Calculated properties

1. NH4FeBP2O8(OH) (P21/c, #14): r2SCAN+U shifted to the HSE06 gap refractive index nb at 589 nm 1.64, RI at 589 nm (vibration direction 4° from a) 1.66, refractive index at 589 nm nearly normal to the ab plane 1.68
2. Ca3SnH2 (Cmcm): r²SCAN Sn 5s PDOS per atom integrated over occupied states 1.7, occupied Sn 5s band center relative to the valence band maximum -6.40 eV, Sn 5p PDOS per atom integrated over occupied states 4.5, occupied Sn 5p band center relative to the valence band maximum -0.93 eV, H 1s PDOS per atom integrated over occupied states 1.7, occupied H 1s band center relative to the valence band maximum -4.10 eV
3. In2GeTe4 (I-42m): HSE06+SOC σ/τ (undoped, 300 K) 0.0098 ×10¹⁸ per Ω m s, σ/τ (undoped, 600 K) 0.49 ×10¹⁸ per Ω m s, σ/τ (undoped, 900 K) 2.3 ×10¹⁸ per Ω m s
4. AuNbS2 (P-6m2, #187): r²SCAN heat of formation -0.95 eV atom⁻¹
5. In2Al2NP3(11-20) (P3m1, #156), thickness t = 3.8 Å: r²SCAN surface IP 5.80 eV
6. NiTi2O2(PO4)2 (P21/c, #14), at a temperature of 300 K: r2SCAN+U third- to second-order force ratio F3/F2 in percent at classical thermal displacements 13, percent 4-phonon contribution to τ⁻¹ of heat-carrying phonons 9, 100 × κC/(κP + κC) 9
7. Mg2LiY (P4/mmm, #123), superlattice period 2 + 2: HSE06 cell volume per atom 24.6 Å3/atom
8. MnV4S8 (P63/mmc, #194): r²SCAN effective mass of electrons 1.20 m₀